DFT results

Crystal	Space group	Method	Result
Hg2 S1 Te4 Zn3	R3m	DFT (PBEsol)	conventional cell volume (hexagonal axes) 858.8 Å³; number of formula units Z 3
Al2 B1 Re3	P4_132	r2SCAN meta-GGA	conventional cell volume (Z = 4) 313.2 Å³
I5 K2 Li3	C2/m	r2SCAN+D3(BJ)	conventional cell volume 672.7 Å³; number of atoms in the cell 20; volume per atom 33.63 Å³
Ag2 S1 Sn1 Te2	Cc	r2SCAN meta-GGA	conventional cell volume (24 atoms) 719.0 Å³
MgAl2C2	P3m1	r2SCAN meta-GGA	conventional cell volume (5 atoms) 61.30 Å³
Cd1 Ir1 O5 Sr2	Immm	DFT (PBEsol)	conventional cell volume (18 atoms) 258.8 Å³
indium	Im-3m	r2SCAN meta-GGA	conventional cell volume 53.13 Å³; number of atoms in the cell 2
Ba1 Mg2 S3	P-3m1	OFR2	conventional cell volume (Z = 1) 128.5 Å³
Mg4 S1 Se2 Te1	P2/m	PET-OMAD-S (machine-learned potential)	conventional cell volume (8 atoms) 167.4 Å³
CdZn3S4	Cm	PET-OMAD-S (machine-learned potential)	conventional cell volume (16 atoms) 328.6 Å³
SrAuZnGa	R3m	r2SCAN meta-GGA	conventional cell volume (hexagonal axes) 282.7 Å³; number of formula units Z 3
Al1 Dy2 Fr1 O5	P-6m2	r2SCAN meta-GGA	conventional cell volume (9 atoms) 134.5 Å³